DFT results

ordered CdTe0.875Se0.125 (F-43m), Te vacancy, crystallographic site 4a located at 0, 0, 0 by DD-RSH-CAM (remark: further charges may be stable) -> transition level above valence band (+2/0) 1.07 eV, transition level below conduction band (+2/0) 0.71 eV
θ-Al2O3 (C2/m), N on O's site next to interstitial H by HSE06 -> transition level above valence band (+2/0) 0.76 eV, transition level below conduction band (+2/0) 5.81 eV, transition level above valence band (0/-2) 5.80 eV, transition level below conduction band (0/-2) 0.77 eV
β-Si3N4 (P63/m), interstitial Mn by DD-RSH-CAM (remark: further charges may be stable) -> transition level above valence band (+2/+1) 4.50 eV, transition level below conduction band (+2/+1) 2.41 eV
spinel AgIn5S8, S vacancy, 16e site (0.87, 0.87, 0.87) by HSE06 (remark: further charges may be stable) -> transition level above valence band (+2/+1) 0.90 eV, transition level below conduction band (+2/+1) 0.05 eV, transition level above valence band (+1/0) 0.94 eV, transition level below conduction band (+1/0) 0.01 eV
polar orthorhombic HfO2 (Pca2_1), Zr-on-Hf substitution next to a Zr-on-Hf substitution by HSE06 -> transition level above valence band (0/-1) 5.53 eV, transition level below conduction band (0/-1) 0.56 eV
AlSiO3 (P-31m), Cl-on-O substitution by HSE06 -> transition level above valence band (+1/0) 4.52 eV, transition level below conduction band (+1/0) 2.30 eV, transition level above valence band (0/-1) 4.96 eV, transition level below conduction band (0/-1) 1.85 eV
ordered Ga0.25Al0.75N (Pmn2_1), Mg-on-Ga substitution by r²SCAN with HSE06 band edges (remark: further charges may be stable) -> transition level above valence band (0/-1) 0.92 eV, transition level below conduction band (0/-1) 4.05 eV
SrSbS2F (P-1), S vacancy, Wyckoff 2i, at 0.22 0.96 0.19 in direct coordinates by DD-RSH-CAM (remark: further charges may be stable) -> transition level above valence band (+2/+1) 1.69 eV, transition level below conduction band (+2/+1) 0.76 eV, transition level above valence band (+1/0) 1.71 eV, transition level below conduction band (+1/0) 0.74 eV
Sc2(CN2)3 (R-3c), interstitial N by DD-RSH-CAM -> transition level above valence band (+1/-1) 3.26 eV, transition level below conduction band (+1/-1) 2.72 eV, transition level above valence band (-1/-3) 4.00 eV, transition level below conduction band (-1/-3) 1.98 eV
Bi4V2O11 (Cm), F-on-O substitution, site multiplicity 4, Wyckoff letter b, coordinates 0.32, 0.25, 0.71 by HSE06 (remark: further charges may be stable; The perfect crystal gains by a distortion that a defect or a carrier set off in another calculation, so it is probably unstable at 0 K, and these numbers are for the undistorted form) -> transition level above valence band (+1/0) 2.48 eV, transition level below conduction band (+1/0) 1.21 eV
MgCrO4 (Cmcm), Li-on-Mg substitution by r²SCAN with HSE06 band edges (remark: further charges may be stable) -> transition level above valence band (0/-1) 0.93 eV, transition level below conduction band (0/-1) 2.85 eV
Ba7Zr(BO3)6 (R-3), O vacancy, frac. coords [0.04, 0.87, 0.17], Wyckoff symbol 18f by HSE06 -> transition level above valence band (-1/-2) 5.68 eV
Mg2ZnS3 (Cc), Al on Mg's site, site 4a at 0 0.08 0 by HSE06 (remark: further charges may be stable) -> transition level above valence band (+1/-1) 3.92 eV, transition level below conduction band (+1/-1) 0.18 eV
trigonal YOF, Y vacancy by r²SCAN with HSE06 band edges -> transition level above valence band (+2/+1) 0.85 eV, transition level below conduction band (+2/+1) 5.79 eV, transition level above valence band (-2/-3) 2.16 eV, transition level below conduction band (-2/-3) 4.48 eV
antifluorite Na2Se, interstitial Se by HSE06 (remark: further charges may be stable) -> transition level above valence band (+2/0) 0.45 eV, transition level below conduction band (+2/0) 2.59 eV, transition level above valence band (0/-2) 2.53 eV, transition level below conduction band (0/-2) 0.52 eV
Mg2GeO4 (Imma), antisite Ge on the Mg sublattice, Wyckoff site 4c, atomic coordinates 0.25, 0.25, 0.25 by DD-RSH-CAM (remark: further charges may be stable) -> transition level above valence band (+2/0) 6.10 eV, transition level below conduction band (+2/0) 0.81 eV
glassy ZrSiO4, interstitial Cl atom, mean value for the sites sampled by r2SCAN (remark: the same calculation in HSE06 failed its lab check; a learned potential made the glass) -> transition level above valence band (+1/0) 1.40 eV, transition level above valence band (0/-1) 0.75 eV, transition level above valence band (+1/-1) 1.07 eV
4H-SiC, F-on-C substitution next to a Sc-on-Si substitution by HSE06 -> transition level above valence band (+2/+1) 1.47 eV, transition level below conduction band (+2/+1) 1.67 eV, transition level above valence band (+1/0) 1.59 eV, transition level below conduction band (+1/0) 1.55 eV, transition level above valence band (0/-1) 2.78 eV, transition level below conduction band (0/-1) 0.36 eV
Cu2HgGeTe2Se2 (C2), Cu vacancy by HSE06 -> transition level above valence band (0/-1) 0.06 eV, transition level below conduction band (0/-1) 0.36 eV
Ge4Se3S (P-1), Ta on Ge's site, site 2i at 0.24 0.62 0.62 by r²SCAN+rVV10 with HSE06 band edges -> transition level above valence band (+3/+2) 0.01 eV, transition level below conduction band (+3/+2) 1.45 eV, transition level above valence band (+2/+1) 0.37 eV, transition level below conduction band (+2/+1) 1.08 eV, transition level above valence band (+1/0) 0.65 eV, transition level below conduction band (+1/0) 0.80 eV
Sr6SeS5 (C2/m), Nd on Sr's site, site 4i at 0.25 0 0.75 by HSE06 (remark: further charges may be stable; 4f levels left out) -> transition level above valence band (+1/0) 3.30 eV, transition level below conduction band (+1/0) 0.05 eV
ordered Ga0.5Al0.5P (R3m), P vacancy, crystallographic site 3a located at 0, 0, 0.62 by r²SCAN with HSE06 band edges (remark: further charges may be stable) -> transition level above valence band (-1/-2) 2.11 eV, transition level below conduction band (-1/-2) 0.15 eV
BaSi6ON8 (Imm2), C on N's site, site 4d at 0 0.31 0.81 by r²SCAN with HSE06 band edges (remark: further charges may be stable) -> transition level above valence band (0/-1) 1.81 eV, transition level below conduction band (0/-1) 3.81 eV
LaB3O6 (C2/c), F on O's site, site 8f at 0.2 0.42 0.5 by HSE06 -> transition level above valence band (+1/-1) 5.04 eV, transition level below conduction band (+1/-1) 2.36 eV
ordered MgTe0.5Se0.5 (P3m1), Al-on-Mg substitution, on the 1b lattice site, (x, y, z) = (1/3, 2/3, 0.46) by HSE06 -> transition level above valence band (+1/0) 2.60 eV, transition level below conduction band (+1/0) 0.06 eV
CaBi2Ta2O9 (Cmc2_1), O vacancy, crystallographic site 4a located at 0, 0.33, 0.43 by DD-RSH-CAM (remark: further charges may be stable) -> transition level above valence band (+2/+1) 4.25 eV, transition level below conduction band (+2/+1) 0.75 eV, transition level above valence band (+1/0) 4.57 eV, transition level below conduction band (+1/0) 0.43 eV
Al4SiO8 (C2/m), interstitial Si by r²SCAN with HSE06 band edges -> transition level above valence band (-1/-2) 6.48 eV, transition level below conduction band (-1/-2) 0.15 eV
Ag2Ga2TeS3 (C2), S vacancy, Wyckoff site 4c, atomic coordinates 0.25, 0.71, 0.7 by r²SCAN with HSE06 band edges (remark: further charges may be stable) -> transition level above valence band (+2/0) 0.66 eV, transition level below conduction band (+2/0) 1.26 eV, transition level above valence band (0/-1) 1.48 eV, transition level below conduction band (0/-1) 0.44 eV, transition level above valence band (-1/-2) 1.91 eV, transition level below conduction band (-1/-2) 0.01 eV
Rh2O3(II)-type In2O3, C-on-O substitution, 8d: 0.15, 0.39, 0.4 by r²SCAN with HSE06 band edges (remark: further charges may be stable) -> transition level above valence band (+1/0) 2.46 eV, transition level below conduction band (+1/0) 0.01 eV
C19H20O (Cmc2_1), Cl-on-O substitution by HSE06 -> transition level above valence band (+1/0) 0.71 eV, transition level below conduction band (+1/0) 3.67 eV, transition level above valence band (0/-1) 4.30 eV, transition level below conduction band (0/-1) 0.08 eV
CaY2O4 (Cmcm), N-on-O substitution, crystallographic site 4a located at 0, 0, 0 by r²SCAN with HSE06 band edges -> transition level above valence band (+1/0) 0.93 eV, transition level below conduction band (+1/0) 3.79 eV, transition level above valence band (0/-1) 2.05 eV, transition level below conduction band (0/-1) 2.67 eV
Pb6B10O21 (P-1), B vacancy, Wyckoff 2i, at 0.28 0.83 0.24 in direct coordinates by r²SCAN with HSE06 band edges (remark: further charges may be stable) -> transition level above valence band (+1/0) 1.42 eV, transition level below conduction band (+1/0) 2.94 eV, transition level above valence band (-2/-3) 1.91 eV, transition level below conduction band (-2/-3) 2.45 eV